DFT results

When Ru2MnW [Fm-3m, No. 225] is calculated with DFT (r2SCAN), the unscreened free-carrier plasma energy ħω_p is 3.66 eV, the ħω of the lowest plasmon is 10.15 eV, the fraction of incident sunlight absorbed by an opaque specimen is 41 %, the VLT (10 nm film) is 9 % and the absorptive part ε_2 of the interband dielectric function averaged from 800 to 2500 nm is 29. We ran DFT (r2SCAN) on SrHg2 [Imma] and found that its unscreened free-carrier plasma energy ħω_p is 4.06 eV, its lowest of the three principal unscreened plasma energies is 3.84 eV, its ħω of the lowest plasmon is 2.26 eV, its width of the transparency window above the plasmon is 0.00 eV, its plasmonic FOM (−Re ε/Im ε) at 633 nm is 0.54 and its fraction of incident sunlight absorbed by an opaque specimen is 38 %.